DFT results

We ran GGA-PBEsol on NiCo2TiO6 [R3] (remark: doubtful) and found that its highest spin moment of any atom is 1.363 μ_B. When CrSeTe [P3m1] is calculated with rVV10+SOC, the density of states within about 0.2 eV of the Fermi energy is 0.551 states/eV per atom, the highest spin moment of any atom is 2.663 μ_B and the maximum absolute local orbital moment is 0.007 μ_B. We ran r²SCAN+rVV10 on Cs2PbAs2S6 [P-3m1] and found that its ratio of absorption cross-section to particle volume for a small sphere suspended in water at wavelengths of 400 to 700 nm is 7.6 μm²/μm³ and its ratio of absorption cross-section to particle volume for a small sphere suspended in water at wavelengths of 700 to 1350 nm is 4.0 μm²/μm³. We ran r²SCAN with HSE06 band edges on N_S in Bi3In5S12 [C2/m] (4i, frac. coords. 0.19 0 0.35, growth conditions minimizing the defect's E_form) (remark: further charges may be stable) and found that its formation energy at the VBM for charge state +3 is 0.71 eV, its formation energy at the VBM for charge state +2 is 1.49 eV, its formation energy at the VBM for charge state +1 is 2.28 eV, its formation energy at the VBM for charge state 0 is 3.25 eV and its formation energy at the VBM for charge state -1 is 3.81 eV. When VW3Se6Te2 [P-6m2] is calculated with mBEEF, the magnetization M is 0.08 μB per atom. When CsLi2P [Pmmn] is calculated with HSE, the calculated smallest valence-to-conduction band separation at the same k-point is 1.65 eV and the calculated band gap including spin-orbit coupling is 1.65 eV. When Y2Cu4Ge3Si [P-4m2] is calculated with r²SCAN, the ρλ along the worst axis is 18.2 ×10⁻¹⁶ Ω m². We ran r²SCAN+rVV10 on GaAlGe2Si4Te2 [R3m] and found that its calculated E_g is 0.94 eV. When ZnV3O8 [P1] is calculated with r²SCAN, the formation energy from the elements is -2.36 eV per atom. When La2Ni4As3P [P-4m2] is calculated with r²SCAN, the color coordinate L* is 73, the a* is 0.00, the CIELAB b* is 1 and the CIELAB chroma is 1. We ran MVS on DyIrSi3 [I4mm] (-2% uniaxial strain parallel to [100]) (remark: doubtful: the cells may be in different spin or electronic states, so their differences needn't come from the stated change) and found that its magnetization M is 0.95 μB per atom. We ran HSE on zinc-blende CdTe [F-43m] and found that its calculated E_g is 1.48 eV. In the lab, CdTe (F-43m) shows a band gap of 1.4 eV (p-type electrode). We ran r²SCAN on K3MnCrO8 [R3m] and found that its electron–LO-phonon coupling constant α_e is 20.5, its Fröhlich electron-phonon coupling parameter for holes is 8.37 and its mean energy of the longitudinal polar phonons is 26 meV. When YbRh2 [Fd-3m] is calculated with r²SCAN, the bare intraband plasma frequency ħω_p is 3.50 eV, the minimum principal-axis bare plasma energy ħω_p,min is 3.29 eV, the energy of the lowest plasmon mode is 9.70 eV, the plasmonic FOM (−Re ε/Im ε) at 633 nm is 0.83, the α_s (opaque sample) is 31 % and the daylight transmittance of a 10 nm film is 22 %. When the (100) surface of NbSn2 [I4/mmm] (9.1 Å film) is calculated with DFT-LDA, the density of states within about 0.2 eV of the Fermi energy is 0.855 states/eV per atom. We ran GGA-PBEsol on Cd4SnSe5 [I4/mmm] (-2% uniaxial strain parallel to [110]) and found that its lowest optical phonon frequency at Γ (imaginary shown as negative) is 30.70 cm^-1. When BaIr8Ga6Bi2 [P4/mmm] is calculated with r²SCAN, the crystal density is 13.92 g/cm³, the decomposition energy (negative if stable) is 52 meV/atom, the atomization energy per atom is 5.14 eV per atom and the D(E_F) is 0.18 per eV per atom. We ran r²SCAN on Ga2SnS4 [Cccm] and found that its average Ga Bader charge is 1.31 e, its average Sn Bader charge is 1.19 e and its average S Bader charge is -0.95 e. When Pd_Ge^{0} in Pd2Ge [I4/mmm] (24-atom simulation cell, Pd-rich chemical potentials) is calculated with DFT-LDA (remark: doubtful: it includes the strain energy of another functional's geometry), the E_f is 1.05 eV. When BaCu [P63/mmc] is calculated with r²SCAN+rVV10, the ratio of absorption cross-section to particle volume for a small sphere suspended in water at wavelengths of 400 to 700 nm is 36 μm²/μm³ and the ratio of absorption cross-section to particle volume for a small sphere suspended in water at wavelengths of 700 to 1350 nm is 7.4 μm²/μm³. When beta-mercury diiodate is calculated with r²SCAN+rVV10, the number of electrons in occupied 5d states per Hg atom is 9.9, the occupied Hg 5d band centre relative to the VBM is -4.53 eV, the number of electrons in occupied 5p states per I atom is 2.2, the occupied I 5p band centre relative to the VBM is -5.14 eV, the number of electrons in occupied 2p states per O atom is 5.0 and the occupied O 2p band centre relative to the VBM is -2.52 eV. We ran GGA-PBEsol on OsPdAs [F-43m] (remark: without LO-TO splitting) and found that its highest optical phonon frequency at Γ is 246 cm^-1. We ran HSE on Cl on O's site in NaSn2(PO4)3 [R-3c] (site 36f at 0.02 0.19 0.91) and found that its trap level E_t − E_v (+/-) is 4.03 eV and its trap depth E_c − E_t (+/-) is 1.33 eV. We ran r²SCAN with HSE06 band edges on Cu_i in MoO3 (molybdic anhydride) [P63/m] (μ_i fixed by the host's decomposition phases) (remark: further charges may be stable) and found that its formation energy at the VBM for charge state +3 is -2.99 eV, its formation energy at the VBM for charge state +2 is -2.77 eV, its formation energy at the VBM for charge state +1 is -1.35 eV and its formation energy at the VBM for charge state 0 is 2.02 eV. When Ag3SiCl2F6 [C2/m] is calculated with r²SCAN, the ρλ along the worst axis is 136 ×10⁻¹⁶ Ω m² and the spin polarization of the current is -70 %. When Ti2AgAu [Pmm2] (1/1 superlattice) is calculated with r²SCAN, the formation energy from the elements is -0.23 eV per atom. When SrNiSn [C2/m] is calculated with r²SCAN, the R(450 nm) is 37 %, the R(550 nm) is 43 %, the R(633 nm) is 49 % and the R(650 nm) is 48 %. When Sr2ScMoO6 [P21/c] is calculated with r²SCAN+U, the bulk modulus B_0 is 161 GPa. We ran r²SCAN on Ag2SiO3 (silver metasilicate) [P212121] and found that its single-crystal elastic constant C44 is 26.3 GPa, its single-crystal elastic constant C55 is 24.1 GPa and its single-crystal elastic constant C66 is 22.3 GPa. When BaAu3Ga [I4mm] is calculated with r²SCAN+SOC, the average volume per atom is 23.3 Å3/atom. We ran HSE on F on O's site next to F on O's site in InGaZnO4 [P2/m] (an ordered alloy) and found that its spin magnetic moment in the +2 charge state is 0 μ_B. We ran r²SCAN+rVV10 on a film of orthorhombic MoP2(021) on hexagonal Hf5Al3N(10-11) and found that its work of separation is 3.63 J m-2, its minimum interfacial distance is 2.24 Å and its Φ(MoP2) − Φ(Hf5Al3N) is 0.92 eV.